| Compound | Symmetry | Theory | Calculated bandgap energy [eV] | experimental value |
|---|---|---|---|---|
| orthorhombic Pb2SeBr2 | Pnma | hybrid DFT (HSE06) | 2.4 | - |
| 2H-SiC | - | HSE03 | 3.0 | band gap = 3.33 eV (2H, indirect) |
| rhombohedral CaCl2 | R-3m | DFT (r2SCAN) | 6.0 | CaCl2 (Pnnm): band gap = 10.5 eV (single crystal, XPS and quantum yield) |
| trigonal CoTeBr | P3m1 | r2SCAN+rVV10 | 0.9 | - |